Computed values

## LiBiP2O7 in P21
r²SCAN results
energy separation ΔE to the next valence band: 0.01 eV

## Li2AcRhH8 in P-3m1
r²SCAN results
energy separation ΔE to the next valence band: 0.20 eV

## Rb3Ru2Cl9 in P63/mmc
r2SCAN+rVV10 results
energy separation ΔE to the next valence band: 0.00 eV

## CsCdAsO4 in R-3
r²SCAN results
energy separation ΔE to the next valence band: 0.05 eV

## C14H14O3S in P-1
r2SCAN+rVV10 results
energy separation ΔE to the next valence band: 0.11 eV

## ordered Hf0.5Zr0.5PdSn in Pm
r²SCAN results
energy separation ΔE to the next valence band: 0.00 eV

## ordered Ba0.5Sr0.5Al2O4 in P-31m
r²SCAN results
energy separation ΔE to the next valence band: 0.00 eV

## InSbCl6 in P3
r2SCAN+rVV10 results
energy separation ΔE to the next valence band: 1.25 eV